## ZrSiO4 (space group I4_1/amd), complex of an Y atom occupying a Zr lattice site and a N atom occupying an O lattice site (Y(Zr)–N(O))
HSE06 results
remark: the host may rearrange around N_O–Y_Zr(+1)
metastable ε(+2/+1) − Ev: 1.03 eV
metastable Ec − ε(+2/+1): 5.43 eV

## corundum (Al2O3), complex of an O vacancy and a C atom occupying an Al lattice site (V(O)–C(Al))
HSE06 results
remark: C_Al–v_O(-1) can rearrange into a lower defect; C_Al–v_O can rearrange into a lower defect
metastable ε(0/−1) − Ev: 4.45 eV
metastable Ec − ε(0/−1): 3.65 eV

## alpha-quartz SiO2 (space group P3_221), complex of H in an interstitial position and a F atom occupying an O lattice site (H(i)–F(O))
HSE06 results
metastable ε(+2/+1) − Ev: 4.77 eV
metastable Ec − ε(+2/+1): 3.01 eV
metastable ε(+1/0) − Ev: 1.18 eV
metastable Ec − ε(+1/0): 6.61 eV
metastable ε(−1/−2) − Ev: 6.31 eV
metastable Ec − ε(−1/−2): 1.47 eV

## hexagonal La2O3 (space group P-3m1), C atom occupying an O lattice site (C(O))
r2SCAN results
metastable ε(+1/0) − Ev: 2.09 eV

## monoclinic ZrO2, complex of an Y atom occupying a Zr lattice site and an Al atom occupying a Zr lattice site (Y(Zr)–Al(Zr))
HSE06 results
remark: the host may rearrange around Al_Zr–Y_Zr(0)
metastable ε(0/−1) − Ev: 1.82 eV
metastable Ec − ε(0/−1): 3.39 eV

## zinc-blende InP, complex of a C atom occupying a P lattice site and a Be atom occupying an In lattice site (C(P)–Be(In))
r2SCAN results
metastable ε(+2/+1) − Ev: -0.02 eV

## InGaZnO4 (space group P2/m), complex of a Ga vacancy and a N atom occupying an O lattice site (V(Ga)–N(O)), compositionally ordered alloy
HSE06 results
metastable ε(−1/−2) − Ev: 2.93 eV
metastable Ec − ε(−1/−2): 0.05 eV
metastable ε(−2/−3) − Ev: 2.43 eV
metastable Ec − ε(−2/−3): 0.56 eV

## wurtzite GaN, complex of F in an interstitial position and a Ga vacancy (F(i)–V(Ga))
r2SCAN results
remark: v_Ga–F_i can rearrange into a lower defect
metastable ε(−2/−3) − Ev: 2.20 eV

## monoclinic HfO2 (space group P21/c), Ca on Hf's site next to interstitial F
r2SCAN results
remark: Ca_Hf–F_i can rearrange into a lower defect
metastable ε(−2/−3) − Ev: 1.21 eV

## wurtzite ZnO (space group P6_3mc), complex of a N atom occupying an O lattice site and a Li atom occupying a Zn lattice site (N(O)–Li(Zn))
HSE06 results
metastable ε(+1/0) − Ev: 1.27 eV
metastable Ec − ε(+1/0): 1.27 eV
metastable ε(0/−1) − Ev: 0.93 eV
metastable Ec − ε(0/−1): 1.60 eV

## bixbyite In2O3, complex of a Ge atom occupying an In lattice site and a C atom occupying an O lattice site (Ge(In)–C(O))
HSE06 results
metastable ε(+4/+3) − Ev: 1.30 eV
metastable Ec − ε(+4/+3): 1.30 eV